| Formula | Symmetry | Method | Net moment [μB/formula unit] |
|---|---|---|---|
| HNO3 | Cmc21, no. 36 | r2SCAN+rVV10 | 0.00 |